We ran DFT (r2SCAN) on tetragonal Al5Ti3 (I4/mmm, No. 139) and found that its ρλ figure of merit along the worst transport axis is 22.1 ×10⁻¹⁶ Ω m². When LaRhC2 (P41) is calculated with DFT (r2SCAN), the ρλ figure of merit along the worst transport axis is 824 ×10⁻¹⁶ Ω m². We ran DFT (r2SCAN) on orthorhombic HfCuLa2S5 (Cmc21, No. 36) and found that its ρλ figure of merit along the worst transport axis is 655 ×10⁻¹⁶ Ω m². When La2Pd4Ge3Bi (P-4m2) is calculated with DFT (r2SCAN), the ρλ figure of merit along the worst transport axis is 26.1 ×10⁻¹⁶ Ω m². When rhombohedral Ga2Zn15Mg2 (R-3m, No. 166) is calculated with DFT (r2SCAN), the ρλ figure of merit along the worst transport axis is 15.5 ×10⁻¹⁶ Ω m². When tetragonal Pd4Sr2Ge3Sb (P-4m2, No. 115) is calculated with DFT (r2SCAN), the ρλ figure of merit along the worst transport axis is 48.9 ×10⁻¹⁶ Ω m². When monoclinic CuRhSb6 (C2/m, No. 12) is calculated with r²SCAN+rVV10, the ρλ figure of merit along the worst transport axis is 31.2 ×10⁻¹⁶ Ω m². We ran DFT (r2SCAN) on orthorhombic Al9Ir3Zr2 (Cmcm, No. 63) and found that its ρλ figure of merit along the worst transport axis is 130 ×10⁻¹⁶ Ω m². When monoclinic Ga3IrSr3 (C2/m, No. 12) is calculated with DFT (r2SCAN), the ρλ figure of merit along the worst transport axis is 79.4 ×10⁻¹⁶ Ω m². When Y2Pd4Al5 (Fmmm) is calculated with DFT (r2SCAN), the ρλ figure of merit along the worst transport axis is 23.3 ×10⁻¹⁶ Ω m². We ran DFT (r2SCAN) on tetragonal ordered W0.5Mo0.5Ge2 (P4/mmm, No. 123) and found that its ρλ figure of merit along the worst transport axis is 52.1 ×10⁻¹⁶ Ω m². We ran r²SCAN+rVV10 on Nb2TeSe3 (P3m1) and found that its ρλ figure of merit along the worst transport axis is 116 ×10⁻¹⁶ Ω m² and its current spin polarisation P is 17 %. We ran DFT (r2SCAN) on Pt3Ga2Ge (P21/m) and found that its ρλ figure of merit along the worst transport axis is 41.6 ×10⁻¹⁶ Ω m². We ran DFT (r2SCAN) on monoclinic Zn3Mn2Cr4N3 (C2/c, No. 15) and found that its ρλ figure of merit along the worst transport axis is 443 ×10⁻¹⁶ Ω m². We ran DFT (r2SCAN) on rhombohedral Rh2NiSc4 (R-3m, No. 166) and found that its ρλ figure of merit along the worst transport axis is 14.6 ×10⁻¹⁶ Ω m². We ran DFT (r2SCAN) on Zr6NiTe2 (P-62m) and found that its ρλ figure of merit along the worst transport axis is 173 ×10⁻¹⁶ Ω m². We ran DFT (r2SCAN) on tetragonal RhNi2Ge (P4/mmm, No. 123) and found that its ρλ figure of merit along the worst transport axis is 18.6 ×10⁻¹⁶ Ω m² and its current spin polarisation P is 4 %. We ran DFT (r2SCAN) on tetragonal Nb2ScYGe2 (P4mm, No. 99) and found that its ρλ figure of merit along the worst transport axis is 38.7 ×10⁻¹⁶ Ω m² and its current spin polarisation P is 22 %. We ran DFT (r2SCAN) on MnRu6Si5 (Cmmm) and found that its ρλ figure of merit along the worst transport axis is 41.1 ×10⁻¹⁶ Ω m².